Simulation summary

r2SCAN+rVV10 run on Ga2Cu2Te3Se in No. 5 finished: volume of the unit cell (16 atoms) = 408.6 Å³, volume per atom = 25.54 Å³
GGA-PBEsol run on Hg2Mo2O7 in P-1 finished: volume of the unit cell = 200.0 Å³, number of atoms in the cell = 11
GGA-PBEsol run on Hf2SSe3 in No. 5 finished: volume of the unit cell = 731.6 Å³, number of atoms in the cell = 24
r²SCAN run on KNa2PO4 in No. 121 finished: volume of the unit cell = 221.3 Å³, number of formula units Z = 2, volume per atom = 13.83 Å³
PET-OMat-S (machine-learned potential) run on Cd3Ni4Ge3 in No. 10 finished: volume of the unit cell = 160.8 Å³, number of atoms in the cell = 10
HSE06+D3 run on Zr2Hf3S4Se6 in No. 8 finished: volume of the unit cell = 740.4 Å³, number of formula units Z = 2
GGA-PBEsol run on Zr2Ru2IrRh3 in Fmmm finished: volume of the unit cell (32 atoms) = 479.5 Å³
r²SCAN run on Mn in Im-3m finished: volume of the unit cell = 29.86 Å³, number of atoms in the cell = 2, volume per atom = 14.93 Å³
rigid-ion Morse (force field) run on Ti2CaBaO6 in No. 123 finished: volume of the unit cell = 121.1 Å³, number of atoms in the cell = 10, volume per atom = 12.11 Å³
HSE run on MoNiO3 in No. 148 finished: volume of the unit cell (hexagonal axes) = 305.6 Å³, number of atoms in the cell = 30
PET-MAD-S 1.6 (machine-learned potential) run on In6P3As2Sb in No. 115 finished: volume of the unit cell = 336.3 Å³, number of formula units Z = 1
r²SCAN run on CuPtIr4 in No. 38 finished: volume of the unit cell = 168.9 Å³, number of formula units Z = 2, volume per atom = 14.08 Å³
r2SCAN+rVV10 run on CuSr3P2 in No. 156 finished: volume of the unit cell = 183.3 Å³, number of formula units Z = 1
r2SCAN+rVV10 run on BaNiAs in Pnma finished: volume of the unit cell = 299.3 Å³, number of formula units Z = 4
DFT-LDA run on InGaSb2 in P3m1 finished: volume of the unit cell = 121.4 Å³, number of atoms in the cell = 4, volume per atom = 30.35 Å³
rVV10 run on C6H10INO2 in No. 2 (remark: doubtful: the cell isn't fully relaxed) finished: volume of the unit cell (40 atoms) = 394.9 Å³
r2SCAN+U run on CoMn2O5 in Cc finished: volume of the unit cell (Z = 8) = 657.3 Å³
BEEF-vdW run on NiHfSi2 in No. 31 finished: volume of the unit cell (8 atoms) = 113.7 Å³
r2SCAN+SOC run on Nb2Mg3 in No. 166 finished: volume of the unit cell (hexagonal axes, Z = 3) = 297.2 Å³, volume per atom = 19.81 Å³
rev-vdW-DF2 run on GaAgSe2 in No. 115 finished: volume of the unit cell = 102.5 Å³, number of formula units Z = 1
MACE-MPA-0 (machine-learned potential) run on CrCoPt6 in P4mm finished: volume of the unit cell (8 atoms) = 118.9 Å³, volume per atom = 14.87 Å³
HSE run on Pd2PtTi in No. 123 finished: volume of the unit cell (Z = 1) = 58.95 Å³, volume per atom = 14.74 Å³
r²SCAN run on Al2SiO5 in No. 58 finished: volume of the unit cell (32 atoms) = 341.4 Å³, volume per atom = 10.67 Å³
r²SCAN run on In in I4/mmm finished: volume of the unit cell = 52.61 Å³, number of atoms in the cell = 2, volume per atom = 26.30 Å³